Calculations on Mn$_{16}$Rh$_{15}$GaSi$_{16}$ (Cm, monoclinic) with DFT-r2SCAN yield a mass density of 7.30 g/cc, a formation energy with respect to competing phases of 21 meV/atom, an energy of cohesion of 5.07 eV atom⁻¹ and a D(E$_F$) of 0.36 per eV per atom.
With r2SCAN+rVV10, we obtain for amorphous S$_{0.68}$Sb$_{0.24}$Ge$_{0.08}$ (remark: a learned potential made the glass) a ρ of 3.467 g/cc, a Young's modulus of 18.479 GPa, a mean coordination number ⟨r⟩ of 2.470, a mean nearest-neighbour bond distance of 2.376 Å and a formation energy per atom of -0.169 eV atom⁻¹.